Simulation summary

At the PET-OMat-S (machine-learned potential) level, ordered Mg0.4Zn0.6S0.6Se0.4 (R3m) shows an average lattice thermal conductivity at 300 K of 8.237 W/m-K, a lattice contribution to the thermal conductivity normal to the c axis at 300 K of 9.647 W/m-K, a c-axis lattice thermal conductivity at 300 K of 5.417 W/m-K and a directionally averaged lattice thermal conductivity at 300 K without isotope scattering of 8.539 W/m-K.
At the r²SCAN level, Ba2ZrSnO6 (Fm-3m) (remark: doubtful) shows an average lattice thermal conductivity at 300 K of 8.557 W/m-K and a directionally averaged lattice thermal conductivity at 300 K without isotope scattering of 8.668 W/m-K.
According to PET-MAD-S 1.6 (machine-learned potential), sinoite (Si2N2O) has an average lattice thermal conductivity at 300 K of 79.09 W/m-K and a directionally averaged lattice thermal conductivity at 300 K without isotope scattering of 80.42 W/m-K.
At the PET-OMAD-S (machine-learned potential) level, ScAgSe2 (P-3m1) shows an average lattice thermal conductivity at 300 K of 1.024 W/m-K, a lattice contribution to the thermal conductivity normal to the c axis at 300 K of 1.154 W/m-K, a c-axis lattice thermal conductivity at 300 K of 0.765 W/m-K and a directionally averaged lattice thermal conductivity at 300 K without isotope scattering of 1.026 W/m-K.